{"compound": "Pt2AgAu5", "space_group": "I4/mmm", "method": "r²SCAN", "cell volume (16 atoms) [Å³]": 269.7, "volume per atom [Å³]": 16.86}
{"compound": "TaNi3Al2", "space_group": "P4/mmm, tetragonal", "method": "r²SCAN", "unit cell volume [Å³]": 74.82, "number of formula units Z": 1}
{"compound": "ordered Hf0.5Ti0.5NCl", "space_group": "P21/m, monoclinic", "method": "SevenNet-0+D3(BJ) (machine-learned potential)", "unit-cell volume (12 atoms) [Å³]": 213.6}
{"compound": "Cu8TeSe3S4", "space_group": "P1", "method": "r²SCAN", "unit-cell volume [Å³]": 304.4, "number of formula units Z": 1}
{"compound": "Ti2Co12P7", "space_group": "P-6, hexagonal", "method": "GGA-PBE", "conventional cell volume [Å³]": 236.7, "number of formula units Z": 1}
{"compound": "Mn2Fe3Pt3", "space_group": "R3m", "method": "r²SCAN", "unit-cell volume (hexagonal axes) [Å³]": 338.0, "number of atoms in the cell": 24}
{"compound": "NiZnInSb", "space_group": "P3m1, trigonal", "method": "LDA", "unit-cell volume [Å³]": 73.28, "number of atoms in the cell": 4}
{"compound": "MgScGa", "space_group": "P63/mmc, hexagonal", "method": "PET-OMat-S (machine-learned potential)", "cell volume V [Å³]": 117.3, "number of formula units Z": 2, "volume per atom [Å³]": 19.56}
{"compound": "RbSbO2", "space_group": "C2/c, monoclinic", "method": "LDA", "remark": "doubtful: it relaxed to a cell whose proportions differ from the given one's by over 8%", "conventional cell volume [Å³]": 310.9, "number of formula units Z": 4}
{"compound": "C13H18N4O3", "space_group": "C2/c, monoclinic", "method": "r²SCAN+rVV10", "volume of the conventional unit cell [Å³]": 1316, "number of atoms in the cell": 152, "volume per atom [Å³]": 8.660}
{"compound": "TiGeSi", "space_group": "P2, monoclinic", "method": "PET-OMat-S (machine-learned potential)", "cell volume V (12 atoms) [Å³]": 181.9}
{"compound": "Ta2Nb2C5", "space_group": "Cm", "method": "PET-OMat-S (machine-learned potential)", "unit cell volume [Å³]": 219.4, "number of atoms in the cell": 18}
{"compound": "HfNb", "space_group": "P21/m, monoclinic", "method": "HSEsol", "unit-cell volume (Z = 2) [Å³]": 78.57, "volume per atom [Å³]": 19.64}
{"compound": "NiVO2", "space_group": "P21/m, monoclinic", "method": "r²SCAN", "conventional cell volume (Z = 2) [Å³]": 86.80}
{"compound": "TaPt", "space_group": "Pm-3m, cubic", "method": "r²SCAN", "conventional cell volume [Å³]": 33.70, "number of formula units Z": 1}
{"compound": "Mg2CdN2", "space_group": "C2/m, monoclinic", "method": "GGA-PBEsol", "cell volume [Å³]": 287.6, "number of atoms in the cell": 20}
{"compound": "NaNiCo2O6", "space_group": "C2/m", "method": "r²SCAN+U", "cell volume V (Z = 2) [Å³]": 230.2}
{"compound": "Si", "space_group": "C2/m, monoclinic", "method": "GFN1-xTB (tight binding)", "unit cell volume [Å³]": 365.7, "number of atoms in the cell": 16, "volume per atom [Å³]": 22.86}
{"compound": "SrPd2Ge2", "space_group": "I4/mmm", "method": "r²SCAN", "unit cell volume [Å³]": 199.1, "number of atoms in the cell": 10, "volume per atom [Å³]": 19.91}
{"compound": "Ca2MnTeO6", "space_group": "Fm-3m, cubic", "method": "HSE", "remark": "not the ground state", "unit cell volume (40 atoms) [Å³]": 499.7}
{"compound": "Zn5S2Se3", "space_group": "R-3m, rhombohedral", "method": "HISS", "unit cell volume (hexagonal axes) [Å³]": 530.8, "number of formula units Z": 3, "volume per atom [Å³]": 17.69}
{"compound": "ordered MoS1.5Se0.5", "space_group": "Pmc21, orthorhombic", "method": "r²SCAN+D3(BJ)-ATM", "volume of the conventional unit cell [Å³]": 225.7, "number of atoms in the cell": 12}
{"compound": "ordered Ba0.5Ca0.5SnO3", "space_group": "Pm, monoclinic", "method": "GGA-PBEsol", "unit cell volume [Å³]": 137.2, "number of atoms in the cell": 10}
{"compound": "ZrV2N", "space_group": "P4/nmm, tetragonal", "method": "HSE", "conventional cell volume [Å³]": 102.6, "number of formula units Z": 2}
{"compound": "Ca2PF", "space_group": "P-3m1, trigonal", "method": "PET-MAD-S 1.6 (machine-learned potential)", "volume of the conventional unit cell [Å³]": 89.98, "number of atoms in the cell": 4}
{"compound": "Ti2MoN4", "space_group": "Amm2, orthorhombic", "method": "r²SCAN", "conventional cell volume [Å³]": 1275, "number of formula units Z": 18, "volume per atom [Å³]": 10.12}
{"compound": "GaB5Sb5As", "space_group": "Cm, monoclinic", "method": "MACE-MPA-0 (machine-learned potential)", "unit cell volume (Z = 2) [Å³]": 464.0}
{"compound": "CoNiSi4", "space_group": "C2/m, monoclinic", "method": "PET-OMat-S (machine-learned potential)", "volume of the unit cell [Å³]": 310.7, "number of atoms in the cell": 24, "volume per atom [Å³]": 12.94}
{"compound": "Bi2TiO5", "space_group": "Cmc21, orthorhombic", "method": "HSE", "unit cell volume [Å³]": 512.6, "number of formula units Z": 4}
{"compound": "HfGe2SiO8", "space_group": "P2/m, monoclinic", "method": "GGA-PBEsol", "cell volume (Z = 1) [Å³]": 116.9, "volume per atom [Å³]": 9.738}
{"compound": "ThTi6N2", "space_group": "P21212, orthorhombic", "method": "r²SCAN", "unit-cell volume [Å³]": 1124, "number of atoms in the cell": 72}
{"compound": "InSn", "space_group": "P4/mmm", "method": "r²SCAN", "volume of the conventional unit cell (Z = 1) [Å³]": 53.83}